Simulation summary

With r2SCAN, we obtain for hexagonal Y3Mg3IrPdCu (space group P-6, #174) a C11 of 102 GPa, a C12 of 57.1 GPa, a C13 of 66.6 GPa, a C33 of 102 GPa and a C44 of 34.4 GPa.